orthorhombic USn2S4 (space group Pbam, #55) by r2SCAN+rVV10 → N_V (300 K) 2.5e+20 cm⁻³, VB1–VB2 splitting in the spin channel of the VBM 0.00 eV, energy separation between the spin-up and spin-down valence-band maxima 0.52 eV
tetragonal Na4IrO4 (space group I4/m, #87) by r²SCAN → bulk-to-shear modulus ratio 1.85, longitudinal sound velocity 4.32 km/s, transverse wave speed c_T 2.42 km/s, average speed of sound 2.70 km/s, Debye temperature T_D 340 K, κ_L,min 0.91 W m⁻¹ K⁻¹
monoclinic Ni3TeSe (space group P2_1/m, #11) by r²SCAN → K_0 85 GPa
tetragonal LiAgO (space group I4/mmm, #139) by DD-RSH-CAM with spin-orbit coupling → calculated DD-RSH-CAM minimum direct gap minus fundamental gap 0.58 eV
monoclinic SnSi4Ge2C (space group Pm, #6) by PET-MAD-S 1.6 (machine-learned potential) → volume 19.5 Å³ per atom
hexagonal Y3PtZn3Ge2 (space group P-62m, #189) by r²SCAN → σ_abs/V for a small spherical nanoparticle in water at λ = 400–700 nm 11 μm²/μm³, σ_abs/V for a small spherical nanoparticle in water at λ = 700–1350 nm 5.4 μm²/μm³
AgCr2S4 (space group Fd-3m), neutral Ag vacancy, Ag-rich by r²SCAN → formation energy 1.44 eV
La0.5Bi0.5InO3/Ba0.5Pb0.5ZrO3 on Ba0.5Pb0.5ZrO3(001) by a dielectric-dependent hybrid + spin-orbit coupling → valence band offset (first layer relative to the second layer) 0.202 eV, calculated bandgap of the first layer 3.952 eV, calculated bandgap of the second layer 4.388 eV
tetragonal CsRbCa2AsSb (space group P4mm, #99) by GW (G0W0 from LDA) → calculated minimum direct energy gap 2.162 eV
tetragonal Sr2Pt3AgIn4 (space group P-4m2, #115) by r²SCAN → Sr-site V_zz 1.63 ×10²¹ V/m², η_Q(Sr) 0.75, magnitude of the Sr quadrupole coupling constant 12.0 MHz, highest-frequency Sr NQR line 1.90 MHz, Ag-site V_zz 7.50 ×10²¹ V/m², η_Q(Ag) 0.00
Fe2CoPtNi2 (space group P4mm), -2.4% biaxial strain in the (110) plane by r2SCAN+rVV10 → magnetic moment 1.60 μB per atom
triclinic C14H10FNOS (space group P-1, #2) by r2SCAN+rVV10 → energy above the ground-state hull 245 meV/atom, cohesive energy 5.22 eV atom⁻¹, mass density 1.57 g/cm³